First-principles data

compound, symmetry, functional, remark, result
spinel HgCr2Se4, -, AM05, -, unit cell volume 1230 Å³; number of formula units Z 8
Cs3LuAs2, Ibam, DFT (r2SCAN), -, unit cell volume (24 atoms) 1020 Å³
C2H12F6N6Ti, C2/m, SevenNet-0+D3(BJ) (machine-learned potential), -, unit cell volume 531.3 Å³; number of formula units Z 2
V2NiSi2, Immm, r2SCAN+rVV10, -, unit cell volume (10 atoms) 124.0 Å³
Al1 Au2 Ti1, "Fm-3m, #225", DFT (LDA), -, unit cell volume 252.3 Å³; number of atoms in the cell 16
Mo3 Se8 Ta1, "Imm2, #44", rev-vdW-DF2, -, unit cell volume (24 atoms) 499.2 Å³
As1 Ga1 In1 P1, "Pm, #6", PET-OMAD-S (machine-learned potential), -, unit cell volume (8 atoms) 191.7 Å³
Au1 C2 K1, "P4/mmm, #123", DFT-PBEsol, -, unit cell volume (4 atoms) 92.52 Å³
La2CCl, R-3m, DFT-PBEsol, -, unit cell volume (hexagonal axes) 271.9 Å³; number of atoms in the cell 12
B11 ZrAg, -, EAM (force field), doubtful: it relaxed to a cell whose proportions differ from the given one's by over 8%, unit cell volume (4 atoms) 81.42 Å³
As4 B3 Ba2 Mg2 N3 Zn2, "P321, #150", DFT (r2SCAN), -, unit cell volume (16 atoms) 316.0 Å³
LuTaO4, I-4m2, DFT-PBE, -, unit cell volume 173.0 Å³; number of formula units Z 2; volume per atom 14.42 Å³